Computed values

- orthorhombic Fe$_3$Al$_2$Si$_4$ (space group Cmcm, orthorhombic): r2SCAN phonon energy ħω below which 50% of the resistivity ρ(77 K) arises 22 meV